Calculated properties

Calculations on FrCdCl3 [#221] with r2SCAN yield a cell volume of 147.6 Å³, a number of atoms in the cell of 5 and a volume per atom of 29.52 Å³. Calculations on KSnO(PO4) [Pna21] with r2SCAN yield a cell volume (Z = 8) of 932.5 Å³. With r2SCAN+rVV10, we obtain for RbNiCl3 [P63/mmc] a cell volume of 239.5 Å³, a number of atoms in the cell of 10 and a volume per atom of 23.95 Å³. Calculations on Ti4NbN5 [#166] with r2SCAN yield a cell volume (hexagonal axes, Z = 3) of 291.9 Å³ and a volume per atom of 9.730 Å³. With PET-OMAD-S (machine-learned potential), we obtain for TaNbC [#156] a cell volume of 41.13 Å³ and a number of formula units Z of 1. With SevenNet-0 (machine-learned potential), we obtain for tetragonal perovskite lead titanate a cell volume (Z = 1) of 71.31 Å³. Calculations on Ni3VO5 [#166] with r2SCAN+U yield a cell volume (hexagonal axes, Z = 12) of 1079 Å³. With PBE, we obtain for K2MgSnSe4 [#121] a cell volume of 470.6 Å³ and a number of atoms in the cell of 16. Calculations on W3Mn [#65] with r2SCAN+rVV10 yield a cell volume of 119.9 Å³ and a number of atoms in the cell of 8. With r2SCAN, we obtain for RuCo2PtAl4 [#166] a cell volume (hexagonal axes) of 301.1 Å³, a number of formula units Z of 3 and a volume per atom of 12.55 Å³. Calculations on Nb3TeS3 [P63/m] with r2SCAN+rVV10 yield a cell volume (Z = 2) of 310.1 Å³ and a volume per atom of 22.15 Å³. Calculations on Sr3Ti2SnO9 [#164] with SevenNet-l3i5 (machine-learned potential) yield a cell volume of 192.0 Å³ and a number of atoms in the cell of 15. With PBEsol, we obtain for YbHg2P2 [#164] a cell volume of 106.5 Å³ and a number of atoms in the cell of 5. With r2SCAN+rVV10, we obtain for Al3AsS3 [#186] a cell volume (14 atoms) of 303.2 Å³. With r2SCAN, we obtain for Ba3Nb6Si4O26 [#189] a cell volume (39 atoms) of 547.2 Å³. Calculations on CaB2S4 [#66] with r2SCAN+rVV10 yield a cell volume (28 atoms) of 495.5 Å³.